Calculated properties

OZr₆ (P3̄1m) | r2SCAN | shear modulus: 54.2 GPa | Young's modulus: 141 GPa | Poisson ratio: 0.30 | density: 6.53 g/cm³ | hydrostatic bulk modulus: 116 GPa | universal anisotropy index: 0.32